Task: estimate the r2SCAN shifted to the HSE06 gap result for CsRbAuF6 (Cm).
Answer: RI at 589 nm (16° from the c axis) 1.66, real part of the refractive index for E ∥ b at 589 nm 1.69 and refractive index at 589 nm in a direction 16° from the a axis 1.80

Q: What does r2SCAN+rVV10 shifted to the HSE06 gap give for NaSeBr4 (P-1)?
A: The refractive index n along [100] at λ = 589 nm is 0.41, the index of refraction along c at a wavelength of 589 nm is 2.81 and the refractive index at 589 nm normal to the ac plane is 3.01.

Q: What does r2SCAN shifted to the HSE06 gap give for BaSm2ZnO5 (Pnma)?
A: The refractive index n along [100] at λ = 589 nm is 2.06, the real part of the refractive index for E ∥ b at 589 nm is 2.04 and the index of refraction along c at a wavelength of 589 nm is 2.03.

Task: estimate the r2SCAN+rVV10 shifted to the HSE06 gap result for C10H13CuN3O7 (P-1).
Answer: refractive index at 589 nm in a direction 22° from the a axis 1.49, RI at 589 nm (5° from the c axis) 1.86 and refractive index at 589 nm for light polarized at 37° to b 1.93

Task: estimate the r2SCAN+U shifted to the HSE06 gap result for Sr4CuMn2O9 (P1).
Answer: refractive index at 589 nm for light polarized at 16° to b 2.06, RI at 589 nm (45° from the c axis) 2.07 and refractive index n along [100] at λ = 589 nm 2.21

Task: estimate the r2SCAN+rVV10 shifted to the HSE06 gap result for Rb4Pm3TmS8 (R-3m).
Answer: n(E ⊥ c) at 589 nm 2.31 and index of refraction along c at a wavelength of 589 nm 2.18

Task: estimate the r2SCAN shifted to the HSE06 gap result for Ba3SrSb2O9 (P-1).
Answer: refractive index at 589 nm for light polarized at 47° to b 1.88, refractive index at 589 nm in a direction 4° from the a axis 1.88 and RI at 589 nm (39° from the c axis) 1.89

Task: estimate the r2SCAN+U shifted to the HSE06 gap result for Li2VOF4 (Cc).
Answer: refractive index along a* (λ = 589 nm) 1.55, real part of the refractive index for E ∥ b at 589 nm 1.60 and index of refraction along c at a wavelength of 589 nm 1.80

Task: estimate the r2SCAN+rVV10 shifted to the HSE06 gap result for C10H23N2O2PS2 (P-1).
Answer: refractive index at 589 nm in a direction 33° from the a axis 1.57, RI at 589 nm (34° from the c axis) 1.69 and refractive index at 589 nm for light polarized at 46° to b 1.70

Task: estimate the r2SCAN+rVV10 shifted to the HSE06 gap result for K2NaPaSe4 (P2/m).
Answer: RI at 589 nm (49° from the c axis) 2.22, real part of the refractive index for E ∥ b at 589 nm 2.53 and refractive index at 589 nm in a direction 31° from the a axis 2.56

Q: What does r2SCAN+rVV10 shifted to the HSE06 gap give for C2H9AgN2O2 (P21/c)?
A: The real part of the refractive index for E ∥ b at 589 nm is 1.63, the refractive index at 589 nm in a direction 34° from the a axis is 1.68 and the RI at 589 nm (17° from the c axis) is 1.80.

Q: What does r2SCAN+rVV10 shifted to the HSE06 gap give for W7MoSe16 (P-6m2)?
A: The n(E ⊥ c) at 589 nm is 4.74 and the index of refraction along c at a wavelength of 589 nm is 3.25.

Task: estimate the r2SCAN shifted to the HSE06 gap result for Ac4O2S3F2 (P-3m1).
Answer: n(E ⊥ c) at 589 nm 2.17 and index of refraction along c at a wavelength of 589 nm 2.20

Q: What does r2SCAN shifted to the HSE06 gap with spin–orbit coupling give for Cs2US4 (I4/mmm)?
A: The n(E ⊥ c) at 589 nm is 2.55 and the index of refraction along c at a wavelength of 589 nm is 2.83.

Q: What does r2SCAN+rVV10 shifted to the HSE06 gap give for AmIF (P4/nmm)?
A: The n(E ⊥ c) at 589 nm is 2.31 and the index of refraction along c at a wavelength of 589 nm is 2.19.

Task: estimate the r2SCAN+U shifted to the HSE06 gap result for Na3Mo(PO4)2 (P-3m1).
Answer: n(E ⊥ c) at 589 nm 1.75 and index of refraction along c at a wavelength of 589 nm 1.77

Task: estimate the r2SCAN shifted to the HSE06 gap result for Mg4CdS5 (P3m1).
Answer: n(E ⊥ c) at 589 nm 2.08 and index of refraction along c at a wavelength of 589 nm 2.10

Task: estimate the r2SCAN+rVV10 shifted to the HSE06 gap result for BiCuPdTe3 (P212121).
Answer: refractive index n along [100] at λ = 589 nm 4.25, real part of the refractive index for E ∥ b at 589 nm 4.04 and index of refraction along c at a wavelength of 589 nm 3.98

Task: estimate the r2SCAN+rVV10 shifted to the HSE06 gap result for C11H16Cl2HgN4 (P-1).
Answer: RI at 589 nm (39° from the c axis) 1.70, refractive index at 589 nm in a direction 39° from the a axis 1.76 and refractive index at 589 nm for light polarized at 54° to b 1.84

Task: estimate the r2SCAN+U shifted to the HSE06 gap result for NaPuVF6 (P-31c).
Answer: n(E ⊥ c) at 589 nm 1.63 and index of refraction along c at a wavelength of 589 nm 1.66

Q: What does r2SCAN shifted to the HSE06 gap give for Sr2PtIrO6 (C2/m)?
A: The RI at 589 nm (10° from the c axis) is 2.19, the real part of the refractive index for E ∥ b at 589 nm is 2.46 and the RI at 589 nm (almost normal to the bc plane) is 2.64.

Task: estimate the r2SCAN+rVV10 shifted to the HSE06 gap result for ZrTeS4 (C2/m).
Answer: RI at 589 nm (almost normal to the bc plane) 3.29, RI at 589 nm (6° from the c axis) 5.21 and real part of the refractive index for E ∥ b at 589 nm 5.21

Q: What does r2SCAN+rVV10 shifted to the HSE06 gap give for Sr2ScBi2 (Ibam)?
A: The refractive index n along [100] at λ = 589 nm is 3.43, the real part of the refractive index for E ∥ b at 589 nm is 3.28 and the index of refraction along c at a wavelength of 589 nm is 3.39.

Q: What does r2SCAN shifted to the HSE06 gap give for La2TeF4 (R-3m)?
A: The n(E ⊥ c) at 589 nm is 2.23 and the index of refraction along c at a wavelength of 589 nm is 2.28.